[HSEsol] tetragonal BiLaS in P4/nmm, no. 129, ε_biax = -2.4% in the (001) plane (remark: doubtful: the k-mesh, or the interpolation on it, may be too coarse): density of states within about 0.2 eV of the Fermi level = 0.093 states/eV per atom
[HSE12s+SOC] NbRh in P4/mmm, (101) surface, 6.8 Å film: density of states within about 0.2 eV of the Fermi level = 0.812 states/eV per atom
[HSE06 hybrid DFT] tetragonal CuPtW (1 0 0) surface in P4/nmm, no. 129, 4.1-Å-thick slab: density of states within about 0.2 eV of the Fermi level = 0.440 states/eV per atom
[r2SCAN meta-GGA] Cd4SnSe5 in I4/mmm, on the lattice of Cd4SnS5: density of states within about 0.2 eV of the Fermi level = 0.139 states/eV per atom
[HSEsol] tetragonal Ni3Pt2 in I4/mmm, no. 139: density of states within about 0.2 eV of the Fermi level = 0.394 states/eV per atom, spin polarisation near the Fermi level = -32.52 %, largest spin moment on one atom = 1.158 μB
[TM] Zr2HgSn in P4/mmm: density of states within about 0.2 eV of the Fermi level = 0.752 states/eV per atom, mean Fermi velocity = 4.083 10⁵ m/s
[TPSS] ZrAgZn in P-6m2 (remark: doubtful): density of states within about 0.2 eV of the Fermi level = 0.621 states/eV per atom
[OFR2] tetragonal Au2Rh2Pb4CN in I4/mmm, no. 139 (remark: doubtful): density of states within about 0.2 eV of the Fermi level = 0.385 states/eV per atom
[DFT-LDA] AlGaSc, (001) film, ≈8-Å-thick layer with the outermost Ga substituted by In, indices in the ordered crystal's lattice basis: density of states within about 0.2 eV of the Fermi level = 0.639 states/eV per atom
[optB88-vdW] monoclinic SnAg4 in C2/m, no. 12, +3.6% equibiaxial strain in (100), other strain components zero: density of states within about 0.2 eV of the Fermi level = 0.290 states/eV per atom
[r²SCAN+SOC] orthorhombic PdPt2Ta in Pmmn, no. 59: density of states within about 0.2 eV of the Fermi level = 0.409 states/eV per atom
[N12] Sn2CdHgSe4 in P2/m, on the lattice of Sn2CdHgS4: density of states within about 0.2 eV of the Fermi level = 0.195 states/eV per atom
[MS1] tetragonal ZnRuTi2 in P4/mmm, no. 123, uniaxial strain ε = -2% along [001]: density of states within about 0.2 eV of the Fermi level = 0.381 states/eV per atom, mean Fermi velocity = 3.329 10⁵ m/s, energy relative to the unstrained cell = 2.683 meV/atom, uniaxial stress, positive in tension = -3.226 GPa
[HSE06 hybrid DFT] cubic AlSrF6 in Fm-3m, no. 225: density of states within about 0.2 eV of the Fermi level = 1.515 states/eV per atom
[optB88-vdW] rhombohedral MoPd3Se5 in R3, no. 146: density of states within about 0.2 eV of the Fermi level = 0.532 states/eV per atom
[optB88-vdW] cubic Zn2AgLa in Fm-3m, no. 225: density of states within about 0.2 eV of the Fermi level = 0.409 states/eV per atom, mean Fermi velocity = 4.747 10⁵ m/s
[rSCAN] monoclinic PtTi3Si4 in Pm, no. 6, +1.5% axial strain along [001] at fixed cross-section: density of states within about 0.2 eV of the Fermi level = 0.561 states/eV per atom
[WC] tetragonal Nb6Co in I4/mmm, no. 139, +1.5% axial strain along [001] at fixed cross-section: density of states within about 0.2 eV of the Fermi level = 1.115 states/eV per atom
[HSE06 hybrid DFT] tetragonal AuV in P4/nmm, no. 129, lattice parameters set to TiAu values: density of states within about 0.2 eV of the Fermi level = 0.467 states/eV per atom, spin polarisation near the Fermi level = -5.27 %, largest spin moment on one atom = 1.754 μB
[HSE12s] orthorhombic Cu2Mg5Ca (1 0 0) surface in Immm, no. 71, 10.2-Å-thick slab (remark: doubtful): density of states within about 0.2 eV of the Fermi level = 0.544 states/eV per atom
[LAK] tetragonal Ag4Pd4Mg in I4/mmm, no. 139, ε_biax = +3% in the (110) plane: density of states within about 0.2 eV of the Fermi level = 0.292 states/eV per atom
[optB88-vdW] WP2 in C2/m, (010) surface, 4.7 Å film: density of states within about 0.2 eV of the Fermi level = 0.589 states/eV per atom
[LDA (VWN)] trigonal Al2Sc4CN in P-3m1, no. 164, lattice parameters set to Sc4Ga2CN values: density of states within about 0.2 eV of the Fermi level = 0.650 states/eV per atom
[DFT-LDA] cubic Ti7Te in Fm-3m, no. 225, pressure: 12 GPa: density of states within about 0.2 eV of the Fermi level = 1.247 states/eV per atom